Computed values

Hf2NiZn [P4/mmm] / DFT-r2SCAN / ω_p: 3.35 eV / root-mean-square Fermi velocity: 3.24 ×10⁵ m/s / ρ_0λ product: 15.6 ×10⁻¹⁶ Ω m² / lowest Drude plasma frequency: 2.41 eV / highest plasma frequency ω_p in any direction: 3.73 eV / resistivity × MFP along the best axis: 12.5 ×10⁻¹⁶ Ω m²
ZrTi4Te8 [R-3m] / r2SCAN+rVV10 / ω_p: 2.38 eV / root-mean-square Fermi velocity: 3.83 ×10⁵ m/s / ρ_0λ product: 36.0 ×10⁻¹⁶ Ω m² / lowest Drude plasma frequency: 2.20 eV / highest plasma frequency ω_p in any direction: 2.47 eV / resistivity × MFP along the best axis: 32.2 ×10⁻¹⁶ Ω m²